When TaWMoAs3 (P-6m2) is calculated with PBEsol, the cell volume (12 atoms) is 194.7 Å³ and the volume per atom is 16.23 Å³.
When monoclinic MnGe13Si17P (No. 6) is calculated with r2SCAN, the cell volume (32 atoms) is 675.8 Å³.
When orthorhombic silica (No. 72) is calculated with MACE-MPA-0 (machine-learned potential), the cell volume (Z = 12) is 497.3 Å³.
When orthorhombic HfCs2Te2Se (No. 36) is calculated with r2SCAN, the cell volume (24 atoms) is 1060 Å³ and the volume per atom is 44.17 Å³.
When hexagonal yttrium erbium nickel silicide YErNi6Si4 (No. 191) is calculated with PET-OMat-S (machine-learned potential) (remark: not the ground state), the cell volume (Z = 1) is 166.0 Å³.
We ran PBEsol on Li6PO5Br (F-43m) and found that its cell volume is 566.1 Å³ and its number of formula units Z is 4.
When triclinic C28H20Cl6N4 (No. 2) is calculated with r2SCAN+rVV10, the cell volume is 647.9 Å³ and the number of formula units Z is 1.
When orthorhombic TiBrCl2 (No. 63) is calculated with r2SCAN+U+rVV10, the cell volume (16 atoms) is 418.1 Å³ and the volume per atom is 26.13 Å³.
We ran r2SCAN on rhombohedral Zr3HfSe4H8 (No. 160) and found that its cell volume (hexagonal axes) is 588.4 Å³ and its number of formula units Z is 3.
We ran HSE06 on hexagonal vanadium gold aluminum silicide V4AuAlSi2 (No. 187) and found that its cell volume (8 atoms) is 120.9 Å³ and its volume per atom is 15.11 Å³.
When YInSbAsO8 (I-4m2) is calculated with MACE-MPA-0 (machine-learned potential), the cell volume is 332.2 Å³, the number of formula units Z is 2 and the volume per atom is 13.84 Å³.
We ran PET-MAD-S 1.6+D3(BJ) (machine-learned potential) on SrPbBr4 (P4/nmm) and found that its cell volume (12 atoms) is 385.2 Å³.
We ran r2SCAN on tetragonal intermetallic BaMgGaSn2 (No. 119) and found that its cell volume (10 atoms) is 286.3 Å³.
We ran r2SCAN on MgMnCo2C (P4/mmm) and found that its cell volume (Z = 1) is 58.40 Å³.
We ran SevenNet-l3i5 (machine-learned potential) on tetragonal intermetallic Nb5W4 (No. 139) and found that its cell volume is 310.9 Å³, its number of atoms in the cell is 18 and its volume per atom is 17.27 Å³.
When trigonal GeSi5 (No. 164) is calculated with LDA, the cell volume is 238.9 Å³ and the number of atoms in the cell is 12.